Within r2SCAN, Ca2MgSi2O7 in P-421m is found to have a frequency of the strongest Raman-active phonon of 912 cm⁻¹, an area % of the strongest Raman peak of 31, a Raman efficiency of the strongest peak of 27 ×10⁻⁹ per cm per sr, a Raman scattering efficiency dS/dΩ summed over all modes of 89 ×10⁻⁹ per cm per sr and a mean optical dielectric constant of 2.75.

Within PBEsol + SOC, tetragonal Pt5PbSi in P4/mmm, tetragonal is found to have a maximum phonon energy of 48 meV.

Within r2SCAN, Ca on Ga's site next to Fe on Ga's site in beta-Ga2O3 in C2/m is found to have a binding energy of the complex (Ca_Ga[0] + Fe_Ga[+] -> (Ca_Ga-Fe_Ga)[+], isolated defects minus complex) of 0.96 eV, a binding energy of the complex (Ca_Ga[0] + Fe_Ga[0] -> (Ca_Ga-Fe_Ga)[0], isolated defects minus complex) of 1.01 eV and a binding energy of the complex (Ca_Ga[-] + Fe_Ga[0] -> (Ca_Ga-Fe_Ga)[-], isolated defects minus complex) of 0.09 eV.

Within r2SCAN, a (0001)-oriented rhombohedral Nb2W3Mo2 surface in R-3m, rhombohedral (Nb-terminated, with Mo beneath) is found to have an E_vac − E_F of 3.47 eV.

chopinite Mg3(PO4)2 was studied in r2SCAN, where its m_e* equals 0.48 m_e.

hexagonal ScPd2Ga in P6_3/mmc, hexagonal was studied in r2SCAN, where its formation enthalpy equals -0.86 eV/atom.

Within HSE06, monoclinic Sc3Te2S2 in C2/m, monoclinic is found to have a volume per atom of 23.6 Å³ per atom.

N on Te's site in Nb3Sb2Te5 in I-43m (site 12d at 0.25 0.5 0) was studied in HSE06, where its (0/-) acceptor level above the valence band equals 0.84 eV and its (0/-) acceptor level below the conduction band equals 0.40 eV.

trigonal Ba3InSb2O9 in P-3m1, trigonal was studied in r2SCAN, where its indium electric field gradient (V_zz) equals -1.00 ×10²¹ V/m², its electric field gradient asymmetry η at the indium nucleus equals 0.00, its In NQCC (absolute value) equals 18.7 MHz, its highest ν_NQR(In) equals 3.11 MHz, its antimony electric field gradient (V_zz) equals -1.06 ×10²¹ V/m² and its electric field gradient asymmetry η at the antimony nucleus equals 0.00.

hexagonal RbY3F10 in P6_3mc, hexagonal was studied in r2SCAN, where its convex hull distance ΔE_hull equals 0.0 meV/atom, its E_coh equals 5.87 eV/atom and its D_calc equals 4.63 g/cm^3.

Within HSE06 + SOC, valence-band holes in orthorhombic Sr2PN3 in Cmce, orthorhombic is found to have an absolute Seebeck coefficient S(T = 600 K) at doping level N = 1e+18 cm⁻³ of 650 μV K⁻¹, an absolute Seebeck coefficient S(T = 600 K) at doping level N = 1e+19 cm⁻³ of 453 μV K⁻¹, an absolute Seebeck coefficient S(T = 600 K) at doping level N = 1e+20 cm⁻³ of 263 μV K⁻¹ and an absolute Seebeck coefficient S(T = 600 K) at doping level N = 1e+21 cm⁻³ of 106 μV K⁻¹.

Within r2SCAN, tetragonal CaMg14ZnO16 in P4/mmm, tetragonal is found to have a Zn NQCC (absolute value) of 2.35 MHz and a highest ν_NQR(Zn) of 0.705 MHz.

a (001)-oriented tetragonal Mg2HfZr2 surface in I4/mmm, tetragonal was studied in r2SCAN, where its E_vac − E_F equals 3.00 eV.

Ag6ZnSn in P-1 was studied in r2SCAN, where its Bader volume averaged over Ag sites equals 18.4 Å^3, its Bader volume averaged over Zn sites equals 15.4 Å^3 and its Bader volume averaged over Sn sites equals 21.1 Å^3.

A Pd dopant on a Pt site (11-fold site) in tetragonal Pt5SnP in P4/mmm, tetragonal (1-in-20 replacement) was studied in PBEsol, where its density of states N(E) averaged over approximately E_F ± 0.4 eV equals 0.370 states/eV per atom.

Within r²SCAN+rVV10, monoclinic GeTaTe6 in C2/m, monoclinic is found to have a calculated energy band gap of 0.00 eV.

Within PBEsol, rhombohedral Fe3Cu4 in R3, rhombohedral ((10-10) biaxial strain, ε = +4.5%) is found to have a density of states N(E) averaged over approximately E_F ± 0.2 eV of 0.868 states/eV per atom, a spin polarization around the Fermi energy of -56.86 %, a maximum local spin moment of 2.479 μB and a half-trace of the in-plane stress tensor (compression negative) of 11.13 GPa.

a-SiLaBOx (Si:La:B = 50:40:10) was studied in r²SCAN+rVV10 (remark: a learned potential made the glass), where its material density equals 4.28 g/cm^3.

LaMgFeSnO6 in Pc was studied in r²SCAN+U and HSE06, where its elastic tensor component C11 equals 290 GPa, its elastic tensor component C12 equals 129 GPa, its elastic tensor component C13 equals 116 GPa, its elastic tensor component C22 equals 302 GPa, its elastic tensor component C23 equals 114 GPa and its elastic tensor component C33 equals 256 GPa.

Within r²SCAN+rVV10, rhombohedral Sr8BiSb3I4 in R-3m, rhombohedral is found to have a Sb NQCC (absolute value) of 79.7 MHz and a highest ν_NQR(Sb) of 23.9 MHz.

Within r²SCAN+rVV10, trigonal Na2PaBr6 in P-31c, trigonal is found to have a density-of-states mass of conduction electrons of 23 m_e, an effective DOS N_c (T = 300 K) of 2.7e+21 cm^-3, an energy distance to the next-lowest conduction band with the same spin orientation of 0.00 eV, a spin splitting between the conduction band edges of 0.38 eV, a density of states effective mass of holes of 25 m_e and a 300 K effective density of valence-band states N_V of 3.1e+21 cm^-3.

calcite-type GaBO3 was studied in r2SCAN, where its mean atoms-in-molecules (AIM) charge on Ga equals 2.07 e, its mean atoms-in-molecules (AIM) charge on B equals 2.43 e and its mean atoms-in-molecules (AIM) charge on O equals -1.50 e.

A Se dopant on a Br site in trigonal KInBr3 in P-3, trigonal (Wyckoff position 6g (0.09, 0.39, 0.12)) was studied in r²SCAN+rVV10 with HSE06 band edges, where its (3+/2+) triple donor level above the valence band equals 0.28 eV, its (3+/2+) triple donor level below the conduction band equals 3.05 eV, its (2+/+) double donor level above the valence band equals 0.53 eV, its (2+/+) double donor level below the conduction band equals 2.79 eV, its (0/-) acceptor level above the valence band equals 1.80 eV and its (0/-) acceptor level below the conduction band equals 1.52 eV.

Within r²SCAN+rVV10 with HSE06 band edges, a N dopant on a Se site in orthorhombic CuP2Se in Pbca, orthorhombic is found to have a ZPL energy for hole capture by the -1 charge state of 0.74 eV, a Franck–Condon shift for hole capture at charge -1 of 0.10 eV, a ⟨ħω⟩ (h⁺ capture, initial q = -1) of 29 meV, a lower bound to the Huang-Rhys S factor for hole capture at a centre in charge state -1 of 3.5, a classical barrier for nonradiative hole capture in charge state -1 of 1.04 eV and a peak photon energy emitted if hole capture by the -1 charge state is radiative of 0.64 eV.